Calculated properties

compound; symmetry; system; method; result
Sc2SiGeSe6; R3; -4.5% biaxial strain in the (0001) plane; rVV10; softest optical mode frequency at q = 0 (negative if unstable) 82.94 cm^-1
In₄AlPAs₄; R3m, rhombohedral; -; hybrid DFT (HSE06); softest optical mode frequency at q = 0 (negative if unstable) 36.22 cm^-1
D023 Pd₃In; -; +1% [001] uniaxial strain; PET-OMat-S (machine-learned potential); softest optical mode frequency at q = 0 (negative if unstable) 93.23 cm^-1
SnSiO₄; I4₁/a, tetragonal; -; DFT (PBEsol); "softest optical mode frequency at q = 0 (negative if unstable) 156.8 cm^-1; mean high-frequency relative permittivity 4.468; long-wavelength index of refraction (isotropic average) 2.114; birefringence (n_e − n_o) 0.016"
RbLiPtF₆; P312, trigonal; -; SOGGA; softest optical mode frequency at q = 0 (negative if unstable) 62.52 cm^-1
CdZn3Se4; R3m; +2.4% biaxial strain in the (11-20) plane; hybrid DFT (HSE06); softest optical mode frequency at q = 0 (negative if unstable) 36.95 cm^-1
VMo₆; R-3m, rhombohedral; -; DFT (PBEsol); "softest optical mode frequency at q = 0 (negative if unstable) 176.2 cm^-1; ρ_ab (phonon-limited, 300 K) 5.545 μΩ-cm; phonon contribution to the c-axis resistivity at 300 K 5.660 μΩ-cm; λ 0.315; mean free path l_e of conduction electrons at 300 K 14.16 nm"
2H-chromium disulfide; -; +3.6% [11-20]/[0001] shear strain; PET-MAD-S 1.6+D3(BJ) (machine-learned potential); softest optical mode frequency at q = 0 (negative if unstable) 22.51 cm^-1
RuGaGe; F-43m; -; HISS; softest optical mode frequency at q = 0 (negative if unstable) 179.9 cm^-1
CuAgIn₂S₄; I-4, tetragonal; -; PET-OMat-S (machine-learned potential); softest optical mode frequency at q = 0 (negative if unstable) 42.02 cm^-1
BaSrAl4O8; P-31m; -; DFT (PBEsol); "softest optical mode frequency at q = 0 (negative if unstable) 81.45 cm^-1; mean high-frequency relative permittivity 3.155; mean κ_lat (T = 300 K) 3.976 W m⁻¹ K⁻¹; basal-plane (⊥ c) lattice thermal conductivity at T = 300 K 4.411 W m⁻¹ K⁻¹; lattice thermal conductivity in the c direction at 300 K 3.106 W m⁻¹ K⁻¹; orientation-averaged phonon thermal conductivity at 300 K for isotopically pure material 3.988 W m⁻¹ K⁻¹"
LiCaRuGa₃; R3m, rhombohedral; +1.5% (0001) biaxial strain, out-of-plane dimension fixed; PET-OMAD-S (machine-learned potential); softest optical mode frequency at q = 0 (negative if unstable) 101.9 cm^-1
LaYS₃ (lanthanum yttrium sulfide); Cmcm, orthorhombic; -; DFT (PBEsol); softest optical mode frequency at q = 0 (negative if unstable) 68.81 cm^-1
HgHfI₆; R-3, rhombohedral; -; DFT (LDA); softest optical mode frequency at q = 0 (negative if unstable) 28.61 cm^-1
In₃Ga₅Se₅S₃; P3m1, trigonal; at 2 GPa; r2SCAN+D3(BJ); softest optical mode frequency at q = 0 (negative if unstable) 17.54 cm^-1
LaFeGe₃; I4mm, tetragonal; -2.25% biaxial strain parallel to (001); DFT (r2SCAN); softest optical mode frequency at q = 0 (negative if unstable) 102.3 cm^-1
InGaAl₂Sb₄; Cm, monoclinic; -; hybrid DFT (HSE06); softest optical mode frequency at q = 0 (negative if unstable) 42.81 cm^-1
Cs2VI3F; Immm; -; DFT (PBEsol); softest optical mode frequency at q = 0 (negative if unstable) 25.58 cm^-1
CuIn₄AlSe₈; P-42m, tetragonal; -; DFT (LDA); softest optical mode frequency at q = 0 (negative if unstable) 38.86 cm^-1
spinel cadmium aluminate; -; -; DFT (PBEsol); "softest optical mode frequency at q = 0 (negative if unstable) 136.5 cm^-1; mean high-frequency relative permittivity 3.769; long-wavelength index of refraction (isotropic average) 1.941; birefringence (n_e − n_o) 0.000"
Ba₄SeTe₃; Pmmm, orthorhombic; -2.4% biaxial strain parallel to (001); r2SCAN+D4; "softest optical mode frequency at q = 0 (negative if unstable) 38.80 cm^-1; mean high-frequency relative permittivity 5.336; long-wavelength index of refraction (isotropic average) 2.310"
Cd₂Ni₃Si; R-3m, rhombohedral; -; DFT (LDA); softest optical mode frequency at q = 0 (negative if unstable) 111.5 cm^-1
Sr₂AlNbO₆ (strontium aluminum niobate); Fm-3m, cubic; +2% biaxial strain parallel to (111); DFT (PBEsol); softest optical mode frequency at q = 0 (negative if unstable) -45.17 cm^-1
CsAuF6; R-3; -3% biaxial strain in the (10-10) plane; r2SCAN+D3(BJ)-ATM; "softest optical mode frequency at q = 0 (negative if unstable) 67.99 cm^-1; mean high-frequency relative permittivity 2.555; long-wavelength index of refraction (isotropic average) 1.599"